Simulation summary

| crystal | symmetry | theory | result |
|---|---|---|---|
| Ag₇PbP₃S₁₂ | P2₁/c, #14 | r²SCANh | cell volume V (Z = 4) 2025 Å³; volume per atom 22.01 Å³ |
| CsCl-type TlI | Pm-3m | PBEsol | cell volume V 70.44 Å³; number of formula units Z 1 |
| PbZr₃O₄F₆ | Fm-3m, #225 | r2SCAN | cell volume V 1312 Å³; number of atoms in the cell 112 |
| Mo₃S₃Se₂Te | P3m1, #156 | r²SCAN+rVV10 | cell volume V (Z = 1) 180.2 Å³; volume per atom 20.03 Å³ |
| Sc₂SeS₂ | Fdd2, #43 | PBEsol | cell volume V (80 atoms) 1709 Å³ |
| NaLi₅P₂ | P3m1, #156 | PBEsol | cell volume V 128.6 Å³; number of formula units Z 1; volume per atom 16.08 Å³ |
| Y₃BiMgSe₃ | Pm-3m, #221 | PBEsol | cell volume V 201.2 Å³; number of atoms in the cell 8 |
| NbWAl₂N₄ | P3m1, #156 | PET-MAD-S 1.6 (machine-learned potential) | cell volume V (16 atoms) 182.8 Å³ |
| PtAu2Al6 | Immm | r2SCAN | cell volume V 320.6 Å³; number of atoms in the cell 18 |
| Zr₂AgAs₄ | P-4m2, #115 | OFR2 | cell volume V (Z = 1) 136.5 Å³ |
| Cs₃Tl₂Br₉ | P-3m1, #164 | r²SCAN+rVV10 | cell volume V (14 atoms) 492.0 Å³; volume per atom 35.14 Å³ |
| CuGeAsTe | R3m | r²SCAN+rVV10 | cell volume V (hexagonal axes) 290.6 Å³; number of formula units Z 3; volume per atom 24.22 Å³ |